Within hybrid DFT (HSE06), HfZrCo2As2 (hafnium zirconium cobalt arsenide) (No. 115) is found to have a cell volume V (6 atoms) of 95.68 Å³ and a volume per atom of 15.95 Å³.

Sb2Te3 (No. 42) was studied in rev-vdW-DF2, where its volume of the unit cell (20 atoms) equals 671.6 Å³.

Within DFT (r2SCAN), Y4C2SbS (No. 187) is found to have a cell volume V (Z = 1) of 165.3 Å³.

Within DFT (r2SCAN), the Ag-Sn-Bi compound AgSnBi (No. 107) is found to have a volume of the unit cell of 152.7 Å³ and a number of formula units Z of 2.

LiCo2Ge (lithium cobalt germanide) (No. 225) was studied in DFT (PBE), where its unit cell volume equals 175.7 Å³, its number of formula units Z equals 4 and its volume per atom equals 10.98 Å³.

Within DFT (r2SCAN), InGaTe3 (indium gallium telluride) (No. 9) is found to have a unit cell volume of 693.2 Å³, a number of formula units Z of 4 and a volume per atom of 34.66 Å³.

Within DFT (PBEsol), zircon LuVO4 is found to have a unit cell volume (24 atoms) of 298.7 Å³.

Within r2SCAN+rVV10, RuInAs2 (ruthenium indium arsenide) (No. 6) is found to have a conventional cell volume (24 atoms) of 457.2 Å³.